Calculated properties

We ran r²SCAN on LiAg$_3$Ru$_2$O$_6$ [C2/m] and found that its unit cell volume is 294.0 Å³ and its number of atoms in the cell is 24.